Calculated properties

r²SCAN run on NaAgZn2F6 [Fm-3m] finished: unit-cell volume = 505.2 Å³, number of formula units Z = 4
AM05 run on BaCaY4O8 [F-43m] finished: volume of the conventional unit cell = 923.6 Å³, number of formula units Z = 4
GGA-PBEsol run on Ta2VNi [P4/mmm] finished: cell volume (Z = 1) = 58.54 Å³
r²SCAN run on Sc2RuZn2 [I4/mmm] finished: cell volume V = 169.5 Å³, number of formula units Z = 2
r²SCAN run on Ba3Cu2Ga9 [Immm] finished: unit-cell volume (28 atoms) = 624.1 Å³
WC run on CaAgSi3 [I4mm] finished: unit cell volume = 186.5 Å³, number of atoms in the cell = 10, volume per atom = 18.65 Å³
SCAN run on trinickel aluminide [Fm-3m] finished: unit cell volume = 173.8 Å³, number of atoms in the cell = 16
r²SCAN run on Fe8Ge [I4/mmm] finished: unit cell volume = 218.0 Å³, number of atoms in the cell = 18
GGA-PBEsol run on W2CoPt5 [Amm2] finished: volume of the conventional unit cell (16 atoms) = 232.1 Å³, volume per atom = 14.51 Å³
GGA-PBE run on WFeB [P-62m] finished: unit cell volume (9 atoms) = 94.41 Å³
PET-OMat-S (machine-learned potential) run on Ga4Al2N4SbP [Cm] finished: unit cell volume = 359.8 Å³, number of formula units Z = 2
r²SCAN run on NiPt6Al2 [Fmmm] finished: unit cell volume (36 atoms) = 513.0 Å³
PET-OMat-S (machine-learned potential) run on Li4CdN2 [R-3m] finished: cell volume V (hexagonal axes) = 236.0 Å³, number of formula units Z = 3
GGA-PBEsol run on ScIn2GaN4 [Cm] finished: unit cell volume (16 atoms) = 225.4 Å³
rVV10 run on VTiTe4 [P2/m] finished: cell volume = 163.4 Å³, number of formula units Z = 1
HSE run on AlBiO4 [Cmcm] finished: cell volume (Z = 4) = 288.4 Å³